Computed values

Pd₂BaPAs in P4mm, tetragonal was studied in PBEsol, where its unit-cell volume (5 atoms) equals 103.6 Å³.

hcp Ar was studied in rVV10, where its cell volume V (2 atoms) equals 69.23 Å³.

Within PBEsol, Ag3AuSe2 in R32 is found to have a cell volume (hexagonal axes, Z = 3) of 383.5 Å³.

Within MACE-MPA-0 (machine-learned potential), AlGaNAs in R3m, rhombohedral is found to have a unit-cell volume (hexagonal axes, Z = 3) of 201.3 Å³.

Cu₂Y₂Mg in P4/mbm, tetragonal was studied in r2SCAN+SOC, where its volume of the unit cell (Z = 2) equals 215.5 Å³.

Within LDA, AlGaInN₃ in Imm2, orthorhombic is found to have a unit-cell volume (Z = 2) of 118.9 Å³.

Within r2SCAN, AlCoCaO₄ in Pnma, orthorhombic is found to have a unit cell volume of 262.6 Å³ and a number of formula units Z of 4.

vacancy-ordered double perovskite SnCs₂I₆ was studied in PBEsol, where its unit-cell volume equals 1540 Å³, its number of formula units Z equals 4 and its volume per atom equals 42.79 Å³.

Within PBEsol, LiCu₂Lu in Fm-3m, cubic is found to have a volume of the conventional unit cell (Z = 4) of 257.4 Å³.

Within r2SCAN, W2MoC3 in Cm is found to have a conventional cell volume (24 atoms) of 250.5 Å³.

Rh in I4/mmm, tetragonal was studied in LDA, where its volume of the unit cell equals 27.24 Å³ and its number of atoms in the cell equals 2.

ZrK₂TeS₂ in Cmcm, orthorhombic was studied in r2SCAN+rVV10, where its unit cell volume equals 735.4 Å³, its number of atoms in the cell equals 24 and its volume per atom equals 30.64 Å³.